DFT results

HSEsol gives Rb2CuVS4 (space group Fddd) a unit cell volume of 1662 Å³ and a number of atoms in the cell of 64.

HISS predicts that orthorhombic CoFe3B2 (space group Fmm2) has a conventional cell volume of 228.4 Å³, a number of formula units Z of 4 and a volume per atom of 9.515 Å³.

r2SCAN+rVV10 predicts that monoclinic GaNaTeSe (space group Cc) has a volume of the conventional unit cell (16 atoms) of 458.9 Å³.

GGA-PBE predicts that NbAs (space group I41md) has a unit cell volume of 141.9 Å³ and a number of atoms in the cell of 8.

HSE06+D3 predicts that BIBO (BiB3O6) has a volume of the unit cell (Z = 2) of 220.2 Å³ and a volume per atom of 11.01 Å³.

r2SCAN+U+rVV10 predicts that K2Cu3Ge5O14 (space group P-1) has a cell volume (24 atoms) of 318.2 Å³ and a volume per atom of 13.26 Å³.

PET-OMat-S (machine-learned potential) predicts that hexagonal Co2Li9Ca (space group P6/mmm) has a unit-cell volume of 212.1 Å³ and a number of formula units Z of 1.

r2SCAN+rVV10 gives tetragonal Ni2MoMnTi4 (space group P4/mmm) a volume of the conventional unit cell (Z = 1) of 110.0 Å³.

r2SCAN+rVV10 gives orthorhombic TiPSe (space group Immm) a volume of the unit cell of 198.0 Å³, a number of formula units Z of 4 and a volume per atom of 16.50 Å³.

GGA-PBE gives rock-salt PbS a unit-cell volume (8 atoms) of 216.1 Å³ and a volume per atom of 27.01 Å³.

PBE+rVV10L predicts that rock-salt InN has a volume of the unit cell of 103.3 Å³ and a number of formula units Z of 4.

GGA-PBEsol gives tetragonal RhMnHf2 (space group P4/mmm) a cell volume V (Z = 1) of 63.63 Å³.

N12 predicts that tetragonal Al5PtIr4 (space group P4/mmm) has a conventional cell volume (10 atoms) of 135.5 Å³.

r²SCAN gives orthorhombic Ga5ZnIr6 (space group Immm) a volume of the unit cell of 329.8 Å³, a number of formula units Z of 2 and a volume per atom of 13.74 Å³.

vdW-DF2 predicts that orthorhombic V3NbC4 (space group Pmmm) has a cell volume (8 atoms) of 81.47 Å³ and a volume per atom of 10.18 Å³.

r²SCAN predicts that orthorhombic CoMnAs (space group Pnma) has a unit cell volume of 159.4 Å³, a number of formula units Z of 4 and a volume per atom of 13.28 Å³.